Simulation summary

[r²SCAN] RaNb8O14 [Pbam]: net magnetic moment = 0.00 μB/formula unit
[r²SCAN] KBaGdWO6 [F-43m]: net magnetic moment = 7.0 μB/formula unit
[r²SCAN] RuP [P21/c]: net magnetic moment = 0.00 μB/formula unit
[r²SCAN] CsSn [C2/c]: net magnetic moment = 0.00 μB/formula unit
[GGA-PBEsol] Mn2Hg2S3Te [Pmmm] (remark: not the ground state): net magnetic moment = 9.67 μB/formula unit
[r²SCAN] Si(CN2)2 (silicon dicarbodiimide) [Pn-3m]: net magnetic moment = 0.00 μB/formula unit
[r2SCAN+rVV10] B2 IrAl [Pm-3m]: net magnetic moment = 0.00 μB/formula unit
[r²SCAN] Zr4CON2 [I4/mmm]: net magnetic moment = 0.00 μB/formula unit
[GGA-PBE] ScHS [P63/mmc]: net magnetic moment = 0.00 μB/formula unit
[GGA-PBE] CoAl2CrO6 [R3]: net magnetic moment = 0.00 μB/formula unit
[r2SCAN+D3] Hg3Cl2 [I4/mmm]: net magnetic moment = 0.00 μB/formula unit
[r²SCAN] ZnSiAsP [I212121]: net magnetic moment = 0.00 μB/formula unit